- SrHf0.625Sn0.375O3 (I4/mcm), random alloy: r²SCAN (remark: The cell didn't keep the structure that is given, since the atoms of one kind of site moved 0.32 Å together, so its values are those of a distorted form) average Hf–O bond length 2.07 Å, average Sn–O bond length 2.06 Å